Simulation summary

rMS-RPBEl gives TaZr2Mo5 (space group I4/mmm) an enthalpy of formation of -0.02 eV/atom.
optB88-vdW predicts that ZnPd2Ag (space group Fm-3m) (Fm-3m starting geometry) has an enthalpy of formation of -0.28 eV/atom.
r2SCAN meta-GGA predicts that Ba4RbSb3O (space group I4/mcm) has an enthalpy of formation of -1.55 eV/atom.
OFR2 gives 1T-SnS2 an enthalpy of formation of -0.47 eV/atom. In experiments on it, the formation enthalpy is -154 kJ/mol (298 K).
r2SCAN+rVV10 predicts that MnHo6Te2 (space group P-62m) has an enthalpy of formation of -0.73 eV/atom.
r2SCAN+rVV10 predicts that CsTl2LaCl6 (space group R3) has an enthalpy of formation of -2.04 eV/atom.
r2SCAN meta-GGA predicts that TlV2TeO8 (space group C2/m) has an enthalpy of formation of -1.85 eV/atom.
r2SCAN+rVV10 predicts that Ni2Sr2Si (space group R-3m) has an enthalpy of formation of -0.37 eV/atom.
r2SCAN meta-GGA predicts that BaCN2 (space group R-3m) has an enthalpy of formation of -0.93 eV/atom. Experimentally, BaCN2 (phase not stated) has a formation enthalpy of -63.6 kcal/mol (298 K).
r2SCAN+rVV10 gives ScZr3 (space group Pm-3m) an enthalpy of formation of 0.06 eV/atom.
r2SCAN meta-GGA gives Rb2Ca(CO3)2 (space group R-3m) an enthalpy of formation of -2.16 eV/atom.
GGA-PBEsol predicts that Ga4V8B3C (space group R3m) has an enthalpy of formation of -0.42 eV/atom.
GGA-PBEsol predicts that Al2GaInP4 (space group P-42m) has an enthalpy of formation of -0.43 eV/atom.
r2SCAN meta-GGA predicts that InPd2Hf2Sb (space group I-42d) has an enthalpy of formation of -0.73 eV/atom.
r2SCAN meta-GGA predicts that CoFe4V (space group P4/mmm) has an enthalpy of formation of -0.13 eV/atom.
DFT-LDA gives Cu3AsO2Se2 (space group C2) (remark: doubtful: it includes the strain energy of another functional's geometry) an enthalpy of formation of -0.47 eV/atom.